r2SCAN+U predicts that CaNi2(O2)(PO4)2 (space group C2/m) has a volume of the unit cell of 334.8 Å³, a number of atoms in the cell of 30 and a volume per atom of 11.16 Å³.
PBE predicts that CdHgTe2 (space group P-4m2) has a volume of the unit cell of 145.2 Å³, a number of atoms in the cell of 4 and a volume per atom of 36.30 Å³.
r²SCAN gives Mn2TlTe2 (space group I4/mmm, #139) a volume of the unit cell (Z = 2) of 278.2 Å³.
PET-OMAD-S (machine-learned potential) gives Cd2STe (space group Pmn2_1, #31) a volume of the unit cell of 232.4 Å³ and a number of formula units Z of 2.
r²SCAN predicts that BaMgAu2Zn2 (space group P-3m1) has a volume of the unit cell (6 atoms) of 135.0 Å³.
r²SCAN gives CsNi20N4 (space group P4/mmm) a volume of the unit cell of 326.8 Å³ and a number of atoms in the cell of 25.
PBEsol predicts that MnY2BaO5 (space group Immm, #71) has a volume of the unit cell of 246.0 Å³, a number of formula units Z of 2 and a volume per atom of 13.67 Å³.
PBE+U gives orthorhombic VCrO4 a volume of the unit cell (Z = 4) of 295.0 Å³ and a volume per atom of 12.29 Å³.
PBEsol predicts that TiTaSi4 (space group F222, #22) has a volume of the unit cell (24 atoms) of 338.6 Å³.
r²SCAN predicts that Pa3Ge (space group Pm-3m, #221) has a volume of the unit cell of 89.64 Å³, a number of atoms in the cell of 4 and a volume per atom of 22.41 Å³.
r2SCAN+rVV10 predicts that PbTc3Mo5W10Sb (space group Amm2, #38) has a volume of the unit cell (40 atoms) of 666.0 Å³.
PET-OMat-S (machine-learned potential) predicts that VCo3Ge3Si (space group R3) has a volume of the unit cell (hexagonal axes, 24 atoms) of 306.9 Å³ and a volume per atom of 12.79 Å³.